BaSbO₂I [Cmcm] | DFT (r2SCAN) | net spin moment: 0.0 μB per atom
Cs₄MnCl₆ [Cc] | r2SCAN+U+rVV10 | net spin moment: 0.0 μB per atom
Re₃Se₄F [P-1] | r2SCAN+rVV10 | net spin moment: 0.0 μB per atom
LaIr₂Si₂ [P4/nmm] | DFT (r2SCAN) | net spin moment: 0.0 μB per atom